First-principles data

Task: estimate the r2SCAN meta-GGA result for a (101)-oriented tetragonal FeIr3 surface (space group I4/mmm) (Fe termination above Ir).
Answer: workfunction 4.20 eV

Q: What does HSE06 hybrid DFT give for tetragonal Ag2CdSnTe4 (space group I-42m)?
A: The calculated smallest direct gap is 0.59 eV.

Task: estimate the r2SCAN meta-GGA result for tetragonal Al4NP2Sb (space group P-4m2) (biaxial ε_∥ = +0.8%, (110) plane).
Answer: softest optical mode frequency at q = 0 (negative if unstable) 73.07 cm⁻¹

Q: What does r2SCAN+rVV10 shifted to the HSE06 gap give for rhombohedral CdS (space group R3m)?
A: The calculated onset–gap separation (E_onset − E_gap) is 0.03 eV, the E_onset (direct absorption, α = 10/μm) is 3.50 eV, the α_direct at λ = 589 nm is 0.00 per μm and the limiting efficiency of a 0.5-micrometre-thick solar cell based on the direct absorption spectrum is 17.4 %.

Q: What does r2SCAN meta-GGA give for trigonal ScMg2Rh3 (space group P-3m1)?
A: The average Bader charge of Sc is 1.56 e, the average Bader charge of Mg is 1.58 e and the average Bader charge of Rh is -1.57 e.

Q: What does r2SCAN meta-GGA give for trigonal Ti10GeSb6 (space group P-31m)?
A: The magnitude of e²qQ/h at the Sb site is 131 MHz and the highest Sb NQR frequency is 35.7 MHz.

Task: estimate the r2SCAN meta-GGA result for tetragonal HfTa2Ru3 (space group P4/mmm).
Answer: magnetic moment per atom 0.17 μB per atom

Q: What does r2SCAN with HSE06 band edges give for the Cl_Se defect in monoclinic OsSbSe (space group P21/c) (defect formation energy minimized over growth conditions)?
A: The formation energy at the VBM for charge state +1 is 1.07 eV, the formation energy at the VBM for charge state 0 is 2.12 eV, the formation energy at the VBM for charge state -1 is 3.35 eV, the formation energy at the VBM for charge state -2 is 5.28 eV and the formation energy at the VBM for charge state -3 is 7.34 eV.

Task: estimate the r2SCAN meta-GGA result for monoclinic Ce2Ac3UN6 (space group C2/m).
Answer: N 2p orbital occupancy per atom 3.8 and normalized first moment of the occupied N 2p projected density of states about E_F -2.96 eV

Task: estimate the r2SCAN+rVV10 result for face-centered cubic Al(111) covered by tetragonal MoO2(101).
Answer: work per unit area to separate the interface into two free surfaces 2.15 J/m2 and minimum interfacial distance 1.83 Å

Task: estimate the PET-MAD-S 1.6+D3(BJ) (machine-learned potential) result for monoclinic MgThBr6 (space group C2/m).
Answer: softest optical mode frequency at q = 0 (negative if unstable) 39.01 cm⁻¹

Q: What does r2SCAN meta-GGA give for a (001)-oriented alpha-Ga surface (Ga termination above Ga)?
A: The mean of the two principal surface stresses (tension positive) is 1.7 N/m.